[DFT-r2SCAN] triclinic Li2Ca2Si5O13 [P-1]: mean Bader basin volume V_Bader of Li = 3.3 Å³, mean Bader basin volume V_Bader of Ca = 12.2 Å³, mean Bader basin volume V_Bader of Si = 2.8 Å³, mean Bader basin volume V_Bader of O = 17.2 Å³
[r2SCAN+rVV10] monoclinic C9H15NO7 [Cc]: mean Bader basin volume V_Bader of C = 6.6 Å³, mean Bader basin volume V_Bader of H = 4.5 Å³, mean Bader basin volume V_Bader of O = 16.9 Å³, mean Bader basin volume V_Bader of N = 11.9 Å³
[DFT-r2SCAN] rhombohedral Sr3Ag7Zn2 [R-3m]: absorption cross section per unit volume of a small sphere in water from 400 to 700 nm = 37 μm²/μm³, absorption cross section per unit volume of a small sphere in water from 700 to 1350 nm = 2.9 μm²/μm³
[DFT-r2SCAN] Zr3Rh4 [R-3] (remark: metallic, and in good metals electrons carry most of the heat): κ_e (Wiedemann–Franz, 300 K) = 5.4 W/m·K, ratio of bulk modulus to shear modulus = 8.03, longitudinal sound velocity = 4.69 km s⁻¹, shear wave velocity = 1.53 km s⁻¹, average sound velocity = 1.75 km s⁻¹, Debye temperature = 202 K, minimum lattice thermal conductivity κ_min = 0.65 W/m·K
[PBEsol with the coupling to phonons] rhombohedral Nb2B2C [R-3m]: Sommerfeld coefficient = 8.61 mJ/(mol K²)
[DFT-r2SCAN] monoclinic K3Al4(PO4)2F9 [P21/m]: EFG tensor eigenvalue V_zz for P = 1.14 ×10²¹ V/m², phosphorus electric field gradient (EFG) asymmetry parameter = 0.23
[DFT-r2SCAN] orthorhombic Ba2Y2CuPtO8 [Pnma]: incompressibility = 132 GPa
[DFT-HSE06] tetragonal BaIrRhP2 [I-4m2] (remark: doubtful: it includes the strain energy of another functional's geometry): ΔE_f = -1.08 eV atom⁻¹
[DFT-r2SCAN] hexagonal Fe5Ir [P-62m]: ρ = 10.28 g cm⁻³, E_compound − E_competing phases = 189 meV atom⁻¹, E_coh per atom = 5.01 eV atom⁻¹, density of states at the Fermi energy = 0.62 per eV per atom
[DFT-HSE06] lithium niobate-type magnesium titanium trioxide, V_Mg: E(2+/3+) - E_VBM = 0.91 eV, E_CBM - E(2+/3+) = 4.20 eV, E(+/2+) - E_VBM = 1.26 eV, E_CBM - E(+/2+) = 3.85 eV
[r2SCAN+rVV10] monoclinic Rb3Nd2BiSe6 [C2/m]: nearest-neighbour bond length d(Bi–Se) = 2.97 Å, nearest-neighbour bond length d(Nd–Se) = 2.97 Å, nearest-neighbour bond length d(Rb–Se) = 3.42 Å
[DFT-r2SCAN] trigonal HfTa3C2(10-11) slab [P-3m1]: specific surface energy = 2.81 J/m²
[DFT-r2SCAN] monoclinic NaSeO2Br [P21/m]: electron effective mass = 0.55 m_e
[TPSS] trigonal Al3SbAs2 [P-3m1], P-3m1 chemical order, 17% hetero-pairs (remark: doubtful: it includes the strain energy of another functional's geometry): ΔE_f = -0.14 eV atom⁻¹
[r2SCAN+rVV10] CaLaN4 [C2]: total magnetic moment per atom = 0.00 μB/atom
[DFT-r2SCAN] rhombohedral MgSnSe2 [R-3m]: mean atomic volume = 24.2 Å³/atom